DFT results

| compound | space group | functional | result |
|---|---|---|---|
| monoclinic Ac₄N₂S₃ | #12 | hybrid DFT (HSE06) | volume of the conventional unit cell 504.7 Å³; number of formula units Z 2; volume per atom 28.04 Å³ |
| triclinic ScPt₂CuO₆ | #2 | DFT (r2SCAN) | volume of the unit cell 450.8 Å³; number of formula units Z 4 |
| monoclinic Ga₃CuHf₂ | #8 | DFT (r2SCAN) | conventional cell volume 196.3 Å³; number of atoms in the cell 12 |
| rhombohedral AlBe₃ScC₃ | #160 | DFT (r2SCAN) | conventional cell volume (hexagonal axes) 217.2 Å³; number of formula units Z 3 |
| cubic Pb₄SeS₃ | #221 | DFT-LDA | cell volume V 203.8 Å³; number of formula units Z 1 |
| TaNb2Mo2Rh | I4mm | r2SCAN+SOC | unit cell volume (24 atoms) 395.0 Å³ |
| rhombohedral AlGaP₂ | #160 | DFT (PBEsol) | volume of the conventional unit cell (hexagonal axes) 243.2 Å³; number of formula units Z 3; volume per atom 20.27 Å³ |
| Si2OSe3 | C2/m | rVV10 | unit cell volume (24 atoms) 580.8 Å³ |
| zinc-blende InSb | #216 | optB88-vdW | volume of the unit cell 289.0 Å³; number of formula units Z 4 |
| ZrScTi2V2Ru2 | P-4m2 | HSEsol | unit cell volume (8 atoms) 128.3 Å³ |
| Ta2SiGe | Cmmm | DFT-LDA | cell volume V 125.8 Å³; number of atoms in the cell 8; volume per atom 15.72 Å³ |
| BaMnTeO6 | P312 | r2SCAN+U | unit cell volume 131.9 Å³; number of formula units Z 1; volume per atom 14.66 Å³ |
| orthorhombic W₃MoS₈ | #44 | PBE+D3(BJ) | volume of the unit cell 417.1 Å³; number of atoms in the cell 24; volume per atom 17.38 Å³ |
| trigonal RuPoBr₆ | #163 | r2SCAN+rVV10 | conventional cell volume 493.1 Å³; number of formula units Z 2; volume per atom 30.82 Å³ |
| C8H16CuN8Pt | P-1 | r2SCAN+rVV10 | unit cell volume (Z = 1) 326.4 Å³; volume per atom 9.600 Å³ |
| monoclinic WAlKO₅ | #9 | DFT (r2SCAN) | volume of the unit cell 426.2 Å³; number of formula units Z 4 |
| cubic Li₂CsSb | #225 | DFT (r2SCAN) | volume of the unit cell (Z = 4) 454.1 Å³ |
| trigonal BaSi2 | P-3m1 | DFT (PBEsol) | cell volume V 73.47 Å³; number of formula units Z 1 |
| orthorhombic Ge₃SbO₈ | #71 | DFT (r2SCAN) | volume of the unit cell (Z = 2) 250.8 Å³ |
| CsPb2ReO6 | P21/m | DFT (r2SCAN) | unit cell volume 452.0 Å³; number of formula units Z 2; volume per atom 22.60 Å³ |
| hexagonal ZnNaAs | #187 | hybrid DFT (HSE06) | unit cell volume (3 atoms) 69.00 Å³ |
| gamma-TiAl | P4/mmm | GAM | unit-cell volume (Z = 1) 31.60 Å³ |
| cubic NbCu₃O₆ | #206 | DFT (r2SCAN) | unit cell volume (Z = 8) 866.4 Å³ |
| IrGe | Pnma | r2SCAN+rVV10 | unit cell volume 123.6 Å³; number of atoms in the cell 8 |
| NbVB8 | C2/m | hybrid DFT (HSE06) | unit cell volume (Z = 2) 167.6 Å³ |
| ZrCoP | P-62m | SevenNet-l3i5 (machine-learned potential) | unit cell volume (Z = 3) 128.5 Å³ |
| orthorhombic AlLuSi | #63 | DFT (r2SCAN) | unit-cell volume (12 atoms) 220.8 Å³ |
| Nb3Mo2Rh | P4/mmm | rev-vdW-DF2 | volume of the conventional unit cell (Z = 1) 98.32 Å³ |
| CdZnSeS | I212121 | Stillinger-Weber (force field) | cell volume 379.1 Å³; number of atoms in the cell 16 |
| rock-salt AlAs | #225 | revTPSS | unit cell volume (Z = 4) 144.7 Å³ |
| monoclinic AlHgCuSe₃ | #8 | DFT (PBEsol) | conventional cell volume (12 atoms) 282.8 Å³ |
| monoclinic Sn₄AuAg₂ | #12 | DFT (PBEsol) | unit cell volume 328.8 Å³; number of atoms in the cell 14; volume per atom 23.48 Å³ |